First-principles data

| formula | space group | case | functional | result | lab value |
|---|---|---|---|---|---|
| Zn3GeP2S2 | Pmc21, No. 26 | - | hybrid DFT (HSE06) | calculated minimum vertical gap between the valence and conduction bands 1.49 eV; D_calc 4.08 g/cm^3; energy relative to competing phases 15 meV atom⁻¹ | - |
| Fe(OH)3 | Cc, No. 9 | - | r2SCAN+U+rVV10 | calculated minimum vertical gap between the valence and conduction bands 2.96 eV | - |
| TlF | Pbcm, No. 57 | - | hybrid DFT (HSE06) | calculated minimum vertical gap between the valence and conduction bands 3.87 eV | - |
| Cs2PdC2 | P-3m1, No. 164 | - | hybrid DFT (HSE06) | calculated minimum vertical gap between the valence and conduction bands 2.65 eV | - |
| BeAl2O4 | P-3m1, No. 164 | - | hybrid DFT (HSE06) | calculated minimum vertical gap between the valence and conduction bands 8.41 eV; D_calc 3.69 g/cm^3 | BeAl2O4 (chrysoberyl, Pnma): band gap = 9.0 eV (single crystal); BeAl2O4 (chrysoberyl, orthorhombic, Pnma): density = 3.6997 g/cm³ (X-ray) |
| LiMo2O4 | P-1 | - | DFT (r2SCAN) | calculated minimum vertical gap between the valence and conduction bands 0.60 eV | - |
| CsTiVF6 | Imma, No. 74 | - | DFT (r2SCAN) | calculated minimum vertical gap between the valence and conduction bands 0.19 eV | - |
| BaZrF6 | R-3m, No. 166 | - | hybrid DFT (HSE06) | calculated minimum vertical gap between the valence and conduction bands 8.79 eV | - |
| PbZrF8 | Pc, No. 7 | - | r2SCAN+rVV10 | calculated minimum vertical gap between the valence and conduction bands 2.92 eV | - |
| Li2ZnSiS4 | Pc, No. 7 | - | hybrid DFT (HSE06) | calculated minimum vertical gap between the valence and conduction bands 4.70 eV | - |
| thortveitite-type Sc2Ge2O7 | - | - | hybrid DFT (HSE06) | calculated minimum vertical gap between the valence and conduction bands 6.36 eV | - |
| Li6Sb4S9 | C2/m, No. 12 | - | DFT-PBEsol | calculated minimum vertical gap between the valence and conduction bands 0.19 eV | - |
| PON | Pca21, No. 29 | - | hybrid DFT (HSE06) | calculated minimum vertical gap between the valence and conduction bands 6.10 eV | - |
| NaLu2HF6 | P3 | - | hybrid DFT (HSE06) | calculated minimum vertical gap between the valence and conduction bands 6.09 eV; D_calc 6.69 g/cm^3; energy relative to competing phases 27 meV atom⁻¹ | - |
| ScTeCl | Pmmn, No. 59 | - | hybrid DFT (HSE06) | calculated minimum vertical gap between the valence and conduction bands 1.37 eV | - |
| YBiBr6 | R3, No. 146 | - | hybrid DFT (HSE06) | calculated minimum vertical gap between the valence and conduction bands 4.59 eV | - |
| AgMgInTe3 | Cm, No. 8 | - | hybrid DFT (HSE06) | calculated minimum vertical gap between the valence and conduction bands 1.24 eV | - |
| AcBiO2Se | Cm, No. 8 | - | r2SCANh | calculated minimum vertical gap between the valence and conduction bands 2.81 eV; D_calc 8.51 g/cm^3 | - |
| Au2SiS4 | I222, No. 23 | - | hybrid DFT (HSE06) | calculated minimum vertical gap between the valence and conduction bands 1.46 eV | - |
| RuTeSe | Pmn21, No. 31 | - | hybrid DFT (HSE06) | calculated minimum vertical gap between the valence and conduction bands 1.63 eV | - |
| CdTe | - | - | hybrid DFT (HSE06) | calculated minimum vertical gap between the valence and conduction bands 1.57 eV | band gap = 1.5 eV (zinc blende) |
| CsNa2AuTe2 | I4/mmm, No. 139 | - | hybrid DFT (HSE06) | calculated minimum vertical gap between the valence and conduction bands 3.05 eV | - |
| ordered In0.5Ga0.5S | P63mc, No. 186 | - | hybrid DFT (HSE06) | calculated minimum vertical gap between the valence and conduction bands 1.97 eV | - |
| Na2PdGeO4 | P4/nmm, No. 129 | spin-restricted | DFT (r2SCAN) | calculated minimum vertical gap between the valence and conduction bands 1.60 eV | - |
| Na2NiCl6 | Fm-3m, No. 225 | - | hybrid DFT (HSE06) | calculated minimum vertical gap between the valence and conduction bands 1.37 eV | - |
| LiVCl3 | P6322, No. 182 | - | hybrid DFT (HSE06) | calculated minimum vertical gap between the valence and conduction bands 4.44 eV; D_calc 2.66 g/cm^3 | - |
| Mg2Be2ZrN4 | R-3m, No. 166 | - | hybrid DFT (HSE06) | calculated minimum vertical gap between the valence and conduction bands 3.07 eV | - |
| Cs2Sn4Se9 | C2 | - | hybrid DFT (HSE06) | calculated minimum vertical gap between the valence and conduction bands 2.08 eV | - |
| SrBe2Br6 | C2/m, No. 12 | - | hybrid DFT (HSE06) | calculated minimum vertical gap between the valence and conduction bands 5.38 eV | - |
| CsRbTe | Pnma, No. 62 | - | hybrid DFT (HSE06) | calculated minimum vertical gap between the valence and conduction bands 2.80 eV | - |
| Ba2PtTe | R-3m, No. 166 | - | hybrid DFT (HSE06) | calculated minimum vertical gap between the valence and conduction bands 1.73 eV | - |
| Rb3BAs2 | C2/c, No. 15 | - | hybrid DFT (HSE06) | calculated minimum vertical gap between the valence and conduction bands 2.39 eV | - |